Simulation summary

r2SCAN+rVV10 gives the (001) surface of AuSbTe (#15) (top layer Te, then Au) a perpendicular relaxation of the outermost tellurium atoms away from the slab's central plane of 0.24 angstrom.
r2SCAN meta-GGA gives the (101) surface of BaCaV2O7 (#62) (top layer 2 O, then Ca) a perpendicular relaxation of the outermost oxygen atoms away from the slab's central plane of 0.02 angstrom.
r2SCAN meta-GGA gives the (10-10) surface of Y3As2P (#164) (top layer Y (out of YAs), then As (out of YAs) and YP) a perpendicular relaxation of the outermost yttrium atoms away from the slab's central plane of -0.49 angstrom.
r2SCAN meta-GGA predicts that the (101) surface of Ir3Si (#140) (top layer Ir, then IrSi) has a perpendicular relaxation of the outermost iridium atoms away from the slab's central plane of -0.14 angstrom.
r2SCAN+rVV10 gives the (01-1) surface of VO(S2O7)(SO4) (#2) (top layer O, then 2 O, S, O, VO, O, O, O and S) a perpendicular relaxation of the outermost oxygen atoms away from the slab's central plane of 0.02 angstrom.
r2SCAN meta-GGA gives the (110) surface of tetragonal GeP (#107) (top layer GeP, then GeP) a perpendicular relaxation of the outermost phosphorus atoms away from the slab's central plane of 0.01 angstrom and a perpendicular relaxation of the outermost germanium atoms away from the slab's central plane of -0.13 angstrom.
r2SCAN+rVV10 gives the (110) surface of Cd4BeSe5 (#82) (top layer a half-occupied layer of Se, then Cd) a perpendicular relaxation of the outermost selenium atoms away from the slab's central plane of 0.17 angstrom.
r2SCAN meta-GGA predicts that the (01-12) surface of Ca3N2 (#167) (top layer Ca, then N) has a perpendicular relaxation of the outermost calcium atoms away from the slab's central plane of -0.09 angstrom.